Simulation summary

## orthorhombic AlCo₃Mo₂Ti₆ (Cmmm, no. 65)
PET-OMat-S (machine-learned potential) results
volume of the unit cell (24 atoms): 349.5 Å³

## orthorhombic Hg₂MgSeTe₃Zn (Pmm2, no. 25)
HSE06 results
volume of the unit cell: 252.4 Å³
number of atoms in the cell: 8
volume per atom: 31.55 Å³